Simulation summary

Compound, Symmetry, Functional, Result
trigonal Sr₂PbSe₃, #164, vdW-DF-cx, unit-cell volume (6 atoms) 180.6 Å³
hexagonal YRh₃B₂, #191, vdW-DF2, unit-cell volume 85.89 Å³; number of formula units Z 1; volume per atom 14.32 Å³
rhombohedral In₄GaAl₂P₇, #160, MACE-MPA-0 (machine-learned potential), "unit-cell volume (hexagonal axes, 42 atoms) 1011 Å³"
rhombohedral HgZnSeTe, #160, SevenNet-l3i5 (machine-learned potential), unit-cell volume (hexagonal axes) 360.5 Å³; number of formula units Z 3
RbSnTeCl, Pmn21, HSE06, unit-cell volume 572.6 Å³; number of formula units Z 4; volume per atom 35.79 Å³
Zn4SeSTe2, P-42m, PBE+D4, unit-cell volume 198.0 Å³; number of atoms in the cell 8
tetragonal Bi₂VAsO₈, #82, PET-OMat-S (machine-learned potential), unit-cell volume (24 atoms) 314.8 Å³
Tm2GaTe, Cmcm, r²SCAN, unit-cell volume (Z = 4) 402.1 Å³; volume per atom 25.13 Å³
tetragonal La₂Pt₄Ga₃As, #115, r²SCAN, unit-cell volume 196.1 Å³; number of atoms in the cell 10
monoclinic Al₅AsSb₄, #8, LDA, unit-cell volume 541.5 Å³; number of atoms in the cell 20
hexagonal RuCo₃, #187, MACE-MPA-0 (machine-learned potential), unit-cell volume (Z = 1) 47.21 Å³
monoclinic Mg₃Ag₂Al₄, #12, r²SCAN, unit-cell volume (18 atoms) 340.7 Å³
orthorhombic LiBeF₃, #62, r2SCAN0, unit-cell volume 147.8 Å³; number of atoms in the cell 20; volume per atom 7.390 Å³
argyrodite-type Ag₈SiS₆, #33, r²SCAN, unit-cell volume (60 atoms) 1190 Å³; volume per atom 19.84 Å³
orthorhombic WRh, #51, PET-OMAD-S (machine-learned potential), unit-cell volume 173.3 Å³; number of atoms in the cell 12
C40 NbSi2, P6222, r2SCAN-L, unit-cell volume 131.6 Å³; number of formula units Z 3; volume per atom 14.62 Å³
monoclinic Tl₄OBr₂, #11, r2SCAN+rVV10, unit-cell volume (Z = 2) 414.0 Å³; volume per atom 29.57 Å³
rhombohedral Sc₈ZrSi₂N₆, #148, r²SCAN, unit-cell volume (hexagonal axes) 737.5 Å³; number of atoms in the cell 51; volume per atom 14.46 Å³
cubic TiAuAl, #216, PET-OMat-S+D3(BJ) (machine-learned potential), unit-cell volume (Z = 4) 219.2 Å³
PdCu6Zn, P4/mmm, r²SCAN, unit-cell volume 96.96 Å³; number of atoms in the cell 8
rhombohedral Ca₂ZrPbO₆, #146, vdW-DF2, "unit-cell volume (hexagonal axes, Z = 3) 443.9 Å³"
tetragonal B₂O₃, #122, HSE06, unit-cell volume 858.0 Å³; number of formula units Z 8
cubic TaCo, #221, r²SCAN, unit-cell volume 28.96 Å³; number of atoms in the cell 2
WMoGe2Si2, P4/mmm, optB88-vdW, unit-cell volume 89.08 Å³; number of atoms in the cell 6